- SrSbS₂F [P-1], Li replacing Sr, Wyckoff position 2i (0.23, 0.48, 0.11): r2SCAN+rVV10 with HSE06 band edges (remark: further charges may be stable) zero phonon line (electron capture at charge 0) 1.36 eV, relaxation energy (electron capture at charge 0) 0.71 eV, mean phonon energy (electron capture at charge 0) 24 meV, lower bound on the Huang Rhys factor (electron capture at charge 0) 29.4, classical barrier to nonradiative capture (electron capture at charge 0) 0.15 eV, emission peak if radiative (electron capture at charge 0) 0.65 eV
- C₆H₅K₂NaO₇ [P-1], O vacancy, Wyckoff position 2i (0.41, 0.09, 0.2): r2SCAN+rVV10 with HSE06 band edges (remark: further charges may be stable) zero phonon line (electron capture at charge +1) 5.68 eV, relaxation energy (electron capture at charge +1) 3.54 eV, emission peak if radiative (electron capture at charge +1) 2.14 eV, emission width at 300 K (electron capture at charge +1) 1.18 eV